First-principles data

Crystal	Space group	Method	Result
CsGdHgSe3	#63	r2SCAN+rVV10	average QTAIM charge of Cs 0.81 e; average QTAIM charge of Gd 1.87 e; average QTAIM charge of Hg 0.23 e; average QTAIM charge of Se -0.97 e
BaCaPtAl	#160	r2SCAN+rVV10	average QTAIM charge of Ba 0.88 e; average QTAIM charge of Ca 0.98 e; average QTAIM charge of Pt -3.06 e; average QTAIM charge of Al 1.20 e